Simulation summary

[r²SCAN] Ni-Ir-Pt compound Ni3Ir2Pt2 (space group C2/m, No. 12): C11 = 436 GPa, C12 = 205 GPa, C13 = 155 GPa, C22 = 372 GPa, C23 = 198 GPa, C33 = 391 GPa
[r²SCAN] ZnGeF6 (space group P-31c, No. 163), 300 K: phonon thermal conductivity = 4.8 W/mK, κ_lat without phonon-isotope scattering = 4.9 W/mK, phonon thermal conductivity for a grain size of 100 nm = 3.7 W/mK, thermal diffusivity α (lattice only) = 1.7 mm²/s, volumetric specific heat at constant volume = 2.91 MJ/(m³ K), heat-capacity-weighted anharmonic phonon linewidth as a percentage of frequency = 2.5
[PET-OMat-S (machine-learned potential)] Cu-In compound Cu5In (space group C2/m, No. 12): wavenumber of the lowest-lying optical phonon at the Brillouin zone centre (negative if imaginary) = 74.20 1/cm
[optPBE-vdW] YScCu2Ga2 (space group P-3m1), Ta substituting for Sc, 1 in 6: DOS within ~0.4 eV of EF = 0.598 states/eV per atom
[r2SCAN+rVV10] amorphous C57H43 at 1.752 g/cm³ (remark: a learned potential made the glass; this method failed its lab check; its conductivities tend to be low): Allen–Feldman thermal conductivity κAF at T = 100 K = 0.352 W/mK, Allen–Feldman thermal conductivity κAF at T = 150 K = 0.535 W/mK, Allen–Feldman thermal conductivity κAF at T = 200 K = 0.689 W/mK, Allen–Feldman thermal conductivity κAF at T = 250 K = 0.817 W/mK, Allen–Feldman thermal conductivity κAF at T = 400 K = 1.09 W/mK, Allen–Feldman thermal conductivity κAF at T = 500 K = 1.21 W/mK
[r2SCAN shifted to the HSE06 gap] scandium rhodium oxide ScRhO3 (space group Cmcm, No. 63): direct-transition absorption onset at α = 1 × 10⁴ cm⁻¹ = 3.57 eV, calculated E_onset − Eg = 0.27 eV, direct-transition absorption onset at α = 10 × 10⁴ cm⁻¹ = 3.78 eV, absorption coefficient at 589 nm from direct transitions = 0.00 per μm, photovoltaic efficiency limit of a 0.5 μm film from direct optical transitions = 1.0 %
[r²SCAN] La-Pd-Ag compound La8PdAg2 (space group C2/m, No. 12): number of electrons in occupied 4d states per Ag atom = 9.7, mean energy of the filled silver 4d states measured from the Fermi level = -5.16 eV
[r2SCAN+SOC] hafnium germanide Hf2Ge (space group I4/mcm, No. 140), K substituting for Hf, substituted fraction x = 1/16: DOS within ~0.4 eV of EF = 0.598 states/eV per atom